First-principles data

La2YLuO6 in Pm | DFT (PBEsol) | unit-cell volume: 144.3 Å³ | number of formula units Z: 1
tetragonal Ti3Ru2Cu in P4/mmm | DFT (PBEsol) | unit-cell volume: 84.40 Å³ | number of formula units Z: 1